First-principles data

formula  symmetry  system  functional  remark  result
tetragonal In2SnPb  I-4m2, no. 119  uniaxial ε_[010] = +2%, ε⊥ = 0  LDA  doubtful  average Fermi velocity 10.01 10⁵ m/s
hcp Ni  P63/mmc  -  r2SCAN  doubtful  average Fermi velocity 2.565 10⁵ m/s
cubic MgYPdRh  F-43m, no. 216  -  r2SCAN  -  average Fermi velocity 4.775 10⁵ m/s
La2YCd  P4/mmm  -  HSE12+SOC  -  average Fermi velocity 2.912 10⁵ m/s
MoNi  Pmma  -  r2SCAN  doubtful  average Fermi velocity 3.371 10⁵ m/s
tetragonal WZn2Ag  P4/mmm, no. 123  -  PBEsol  doubtful  average Fermi velocity 7.740 10⁵ m/s
orthorhombic W2RuCu  Cmmm, no. 65  with the lattice vectors of W2RuPt  HISS  doubtful  average Fermi velocity 6.500 10⁵ m/s
MgAu2Ga  Fm-3m  +2.4% biaxial strain in the (001) plane  PBEsol  doubtful  average Fermi velocity 10.74 10⁵ m/s
tetragonal ordered FeSn0.5Ge0.5  P4/mmm, no. 123  -  PBEsol  doubtful  average Fermi velocity 1.794 10⁵ m/s
NbAu  Pmma  on the lattice of NbPt  LDA  doubtful  average Fermi velocity 4.363 10⁵ m/s
L12 Ni3Sn  Pm-3m, no. 221  biaxially strained by -0.5% in the (001) plane  OFR2  -  average Fermi velocity 1.490 10⁵ m/s; strain energy 0.475 meV atom⁻¹; ⟨σ∥⟩ (tension positive) -1.438 GPa
cubic Ca3Mg  Pm-3m, no. 221  -  PBEsol  doubtful  average Fermi velocity 3.108 10⁵ m/s